Calculated properties

Crystal	Space group	Functional	Result
TmWO<sub>3</sub>(PO<sub>4</sub>)	P2<sub>1</sub>, No. 4	PET-OMat, harmonic, on a structure that the potential relaxed and DFT didn't	first phononic band gap edge ratio from a machine-learned interatomic potential (upper/lower, 1 when there is no gap) 1.02; E<sub>ZP</sub> (ML potential) 80.4 meV per atom; MLIP vibrational entropy S<sub>vib</sub> at 298 K 186 J/(mol K)
chalcopyrite beryllium silicon nitride (BeSiN2)	-	r2SCAN meta-GGA	vib. entropy (50 K) 0.4 J/(mol K); vib. entropy (100 K) 2.0 J/(mol K); vib. entropy (200 K) 12.4 J/(mol K); vib. entropy (298 K) 28.0 J/(mol K); vib. entropy (600 K) 74.8 J/(mol K); vib. entropy (1000 K) 119.6 J/(mol K)
CoIn intermetallic	Pm-3m, No. 221	PBEsol+DMFT	electronic specific heat coefficient 9.954 mJ/(mol K²)
CrCo	Cm	r2SCAN meta-GGA	distance to the convex hull 240 meV per atom; atomisation energy per atom 3.87 eV/atom; D(E<sub>F</sub>) 1.11 per eV per atom; bare Sommerfeld coefficient 5.22 mJ/(mol K²); crystallographic density D<sub>x</sub> 7.87 g/cc
ScZr9In2	P4/mmm	r2SCAN meta-GGA	distance to the convex hull 37 meV per atom; atomisation energy per atom 5.18 eV/atom; D(E<sub>F</sub>) 1.04 per eV per atom; bare Sommerfeld coefficient 29.5 mJ/(mol K²); crystallographic density D<sub>x</sub> 6.67 g/cc
Mn<sub>2</sub>Pd<sub>9</sub>Al intermetallic	P4/mmm, No. 123	r2SCAN meta-GGA	distance to the convex hull 17 meV per atom; atomisation energy per atom 4.36 eV/atom; D(E<sub>F</sub>) 0.78 per eV per atom; bare Sommerfeld coefficient 22.0 mJ/(mol K²); crystallographic density D<sub>x</sub> 10.29 g/cc
WFeB	P-62m	r2SCAN meta-GGA	distance to the convex hull 29 meV per atom; atomisation energy per atom 6.56 eV/atom; D(E<sub>F</sub>) 0.36 per eV per atom; bare Sommerfeld coefficient 2.55 mJ/(mol K²); crystallographic density D<sub>x</sub> 13.31 g/cc; spin-orbit-corrected formation energy per atom -0.272 eV/atom
ErCo3Ga2	P6/mmm	r2SCAN meta-GGA	distance to the convex hull 34 meV per atom; D(E<sub>F</sub>) 0.54 per eV per atom; bare Sommerfeld coefficient 7.62 mJ/(mol K²); crystallographic density D<sub>x</sub> 9.20 g/cc; non-4f contribution to the total magnetic moment 0.00 μB per formula unit
yttrium orthosilicate (Y<sub>2</sub>SiO<sub>5</sub>)	Pnma, No. 62	r2SCAN meta-GGA	vib. entropy (50 K) 6.4 J/(mol K); vib. entropy (100 K) 29.6 J/(mol K); vib. entropy (200 K) 86.4 J/(mol K); vib. entropy (298 K) 138.4 J/(mol K); vib. entropy (600 K) 253.6 J/(mol K); vib. entropy (1000 K) 349.6 J/(mol K)
Gd2AgHg	Fm-3m	r2SCAN meta-GGA	distance to the convex hull 12 meV per atom; atomisation energy per atom 3.24 eV/atom; D(E<sub>F</sub>) 0.75 per eV per atom; bare Sommerfeld coefficient 7.04 mJ/(mol K²); crystallographic density D<sub>x</sub> 10.22 g/cc; spin-orbit-corrected formation energy per atom -0.431 eV/atom
HfSn<sub>2</sub>GeO<sub>8</sub>	P2/m, No. 10	DFT (PBEsol)	frequency of the lowest Γ-point optical mode (negative values denote imaginary frequencies) 96.71 cm⁻¹; average ε<sub>∞</sub> 4.607; α<sub>V</sub>/3 (300 K) 3.795 ppm/°C; heat-capacity-weighted average of the mode Grüneisen parameters at 300 K 0.874; C<sub>p</sub> at 300 K 225.2 J/(mol K); S(298.15 K) 222.2 J/(mol K)
W3Ag2Ni	P4/mmm	PBEsol+DMFT	electronic specific heat coefficient 11.760 mJ/(mol K²)
Mo3Ag	Cmmm	DFT (PBEsol)	frequency of the lowest Γ-point optical mode (negative values denote imaginary frequencies) 27.12 cm⁻¹; α<sub>V</sub>/3 (300 K) 7.947 ppm/°C; heat-capacity-weighted average of the mode Grüneisen parameters at 300 K 2.078; C<sub>p</sub> at 300 K 97.60 J/(mol K); S(298.15 K) 134.52 J/(mol K)
La<sub>2</sub>MgZn<sub>3</sub>Al<sub>4</sub> intermetallic	P-4m2, No. 115	r2SCAN meta-GGA	distance to the convex hull 36 meV per atom; atomisation energy per atom 3.26 eV/atom; D(E<sub>F</sub>) 0.34 per eV per atom; bare Sommerfeld coefficient 7.9 mJ/(mol K²); crystallographic density D<sub>x</sub> 4.84 g/cc
TaW intermetallic	Imma, No. 74	r2SCAN meta-GGA	C<sub>V</sub> at 50 K 13.8 J/(mol K); C<sub>V</sub> at 100 K 33.8 J/(mol K); C<sub>V</sub> at 200 K 45.0 J/(mol K); C<sub>V</sub> at 298 K 47.6 J/(mol K); C<sub>V</sub> at 600 K 49.4 J/(mol K); C<sub>V</sub> at 1000 K 49.6 J/(mol K)
YScCu<sub>10</sub> intermetallic	Pmmm, No. 47	r2SCAN meta-GGA	distance to the convex hull 16 meV per atom; atomisation energy per atom 4.09 eV/atom; D(E<sub>F</sub>) 0.49 per eV per atom; bare Sommerfeld coefficient 13.9 mJ/(mol K²); crystallographic density D<sub>x</sub> 7.55 g/cc